TlCu$_{2}$Br$_{3}$ (Cmcm, #63) by r²SCAN → magnetic moment per formula unit 0.00 μB
BaMo2(P2O7)2 (C2/c) by r2SCAN+U (remark: the magnetic order is undecided) → net magnetic moment 3.00 μB/formula unit
LaBiTiAlO$_{6}$ (R3, #146) by WC (remark: another spin order may be lower) → net magnetisation per formula unit 0.92 Bohr magnetons
Cs2NiVI6 (Fm-3m) by r2SCAN+U → magnetic moment 5.0 μB/formula unit